In3PAs2 (No. 36) / GFN1-xTB (tight binding) / unit cell volume: 660.0 Å³ / number of formula units Z: 4
beta-zinc pyrovanadate / PET-OMat-S (machine-learned potential) / unit cell volume: 287.3 Å³ / number of atoms in the cell: 22
CuAgHgSiTe4 (I-4) / PET-OMat-S (machine-learned potential) / unit cell volume (16 atoms): 488.7 Å³
LiFeAlH6 (No. 149) / r²SCAN / unit cell volume (Z = 1): 76.41 Å³
lithium molybdate(IV) (Li2MoO3) (No. 2) / r2SCAN+U / unit cell volume (36 atoms): 341.3 Å³ / volume per atom: 9.480 Å³
YNiRuSi2 (No. 119) / r²SCAN / unit cell volume: 155.7 Å³ / number of atoms in the cell: 10
HfSSe (No. 12) / PET-OMat-S+D3(BJ) (machine-learned potential) / unit cell volume (Z = 8): 552.5 Å³ / volume per atom: 23.02 Å³
ordered Rb3AuI0.5Br1.5 (No. 5) / PET-MAD-S 1.6+D3(BJ) (machine-learned potential) / unit cell volume (24 atoms): 1003 Å³
Y2Co2Ga (Immm) / SevenNet-0 (machine-learned potential) / unit cell volume: 185.1 Å³ / number of formula units Z: 2
Be3Zn3S4Te2 (P3m1) / r²SCAN / unit cell volume: 236.5 Å³ / number of formula units Z: 1 / volume per atom: 19.71 Å³
magnesium aluminate (MgAl2O4) (No. 74) / rigid-ion Morse (force field) / unit cell volume: 255.3 Å³ / number of atoms in the cell: 28
Zn3Sb2 (Pn-3m) / r²SCAN / unit cell volume: 247.7 Å³ / number of atoms in the cell: 10